First-principles data

crystal	space group	method	result
YZr₅	P6̄2m, No. 189	r²SCAN	CIELAB lightness L* 83; color coordinate a* 0.00; CIELAB yellow-blue coordinate b* 0.00; chroma C* 0.00
Hf4C3P	R-3m	r²SCAN	CIELAB lightness L* 69; color coordinate a* 1; CIELAB yellow-blue coordinate b* -1; chroma C* 1
BaMg2CoH8	P-3m1	r²SCAN	CIELAB lightness L* 29; color coordinate a* 18; CIELAB yellow-blue coordinate b* -4; chroma C* 19
Hf₂ZrPd₂	P4/mbm, No. 127	r²SCAN	CIELAB lightness L* 82; color coordinate a* -4; CIELAB yellow-blue coordinate b* 9; chroma C* 9
Sr₂Ag₄In₃Sn	P4̄m2, No. 115	r²SCAN	CIELAB lightness L* 87; color coordinate a* -3; CIELAB yellow-blue coordinate b* 15; chroma C* 15
Sr2Zn2Ga	C2/c	r²SCAN	CIELAB lightness L* 82; color coordinate a* 1; CIELAB yellow-blue coordinate b* 7; chroma C* 7
Sc₃Pd₂Cu	P3̄m1, No. 164	r²SCAN	CIELAB lightness L* 70; color coordinate a* 14; CIELAB yellow-blue coordinate b* 22; chroma C* 26
ScAuGe	P6₃mc, No. 186	r²SCAN	CIELAB lightness L* 78; color coordinate a* -1; CIELAB yellow-blue coordinate b* -3; chroma C* 3
Sn₅Te₇	P3̄m1, No. 164	r²SCAN+rVV10	CIELAB lightness L* 75; color coordinate a* -4; CIELAB yellow-blue coordinate b* -5
Ba₂Au₆AlBi	R3̄m, No. 166	r²SCAN	CIELAB lightness L* 80; color coordinate a* -3; CIELAB yellow-blue coordinate b* 3; chroma C* 4
LaCu₂	P6/mmm, No. 191	r²SCAN	CIELAB lightness L* 81; color coordinate a* 16; CIELAB yellow-blue coordinate b* 15; chroma C* 21
Nb₂MoFe	P4/mmm, No. 123	r²SCAN	CIELAB lightness L* 81; color coordinate a* -1; CIELAB yellow-blue coordinate b* 0.00; chroma C* 1
Ti₅VRu₆	Immm, No. 71	r²SCAN	CIELAB lightness L* 82; color coordinate a* 0.00; CIELAB yellow-blue coordinate b* -2; chroma C* 2
CaAgIn3	I4mm	r²SCAN	CIELAB lightness L* 83; color coordinate a* 2; CIELAB yellow-blue coordinate b* -3; chroma C* 4
SrIrGa₃Al	Pmma, No. 51	r²SCAN	CIELAB lightness L* 79; color coordinate a* 0.00; CIELAB yellow-blue coordinate b* -1; chroma C* 1
Hf₂TiIn	P4/mmm, No. 123	r²SCAN	CIELAB lightness L* 75; color coordinate a* 5; CIELAB yellow-blue coordinate b* -1; chroma C* 5
La3Au2Al4	C2/m	r²SCAN	CIELAB lightness L* 79; color coordinate a* 0.00; CIELAB yellow-blue coordinate b* 4; chroma C* 4
Li₂ZnSn	Fm3̄m, No. 225	r²SCAN	CIELAB lightness L* 91; color coordinate a* -2; CIELAB yellow-blue coordinate b* 0.00; chroma C* 2
Au₂Zn₂Al	Cmc2₁, No. 36	r²SCAN	CIELAB lightness L* 83; color coordinate a* 2; CIELAB yellow-blue coordinate b* -1; chroma C* 2
SrNiGe₂	R3̄m, No. 166	r²SCAN	CIELAB lightness L* 70; color coordinate a* 1; CIELAB yellow-blue coordinate b* 6; chroma C* 6
Y₃Cu₂In₃	P6̄2m, No. 189	r²SCAN	CIELAB lightness L* 76; color coordinate a* 5; CIELAB yellow-blue coordinate b* 4; chroma C* 7
SrAu₃Ge	I4mm, No. 107	r²SCAN	CIELAB lightness L* 85; color coordinate a* -1; CIELAB yellow-blue coordinate b* 7; chroma C* 7
Zr₂Ta₃Fe	P6₃/mmc, No. 194	r²SCAN	CIELAB lightness L* 81; color coordinate a* -1; CIELAB yellow-blue coordinate b* 6; chroma C* 6
K₂MgBr₆	C2/m, No. 12	r²SCAN+rVV10	CIELAB lightness L* 66; color coordinate a* 0.00; CIELAB yellow-blue coordinate b* 1; chroma C* 1
Ag₇Zn₅	C2/m, No. 12	r²SCAN	CIELAB lightness L* 89; color coordinate a* 3; CIELAB yellow-blue coordinate b* 3; chroma C* 4
ScRhPdSn	F4̄3m, No. 216	r²SCAN	CIELAB lightness L* 68; color coordinate a* 0.00; CIELAB yellow-blue coordinate b* -4; chroma C* 4
NiRh₅Ga₆	C2/m, No. 12	r²SCAN	CIELAB lightness L* 73; color coordinate a* 1; CIELAB yellow-blue coordinate b* -1; chroma C* 2
ZrFe₄Al	F4̄3m, No. 216	r²SCAN	CIELAB lightness L* 80; color coordinate a* -1
Ba2Mg3AgGe4	P-4m2	r²SCAN	CIELAB lightness L* 66; color coordinate a* -1; CIELAB yellow-blue coordinate b* -11; chroma C* 11
Y2AuO4	I4/mmm	r²SCAN	CIELAB lightness L* 44; color coordinate a* 50; CIELAB yellow-blue coordinate b* 13; chroma C* 52
La₃CuN	P4/mbm, No. 127	r²SCAN+rVV10	CIELAB lightness L* 76; color coordinate a* 0.00; CIELAB yellow-blue coordinate b* 9; chroma C* 9
PuAu₂Si₂	I4/mmm, No. 139	r²SCAN	CIELAB lightness L* 75; color coordinate a* -1; CIELAB yellow-blue coordinate b* 1; chroma C* 1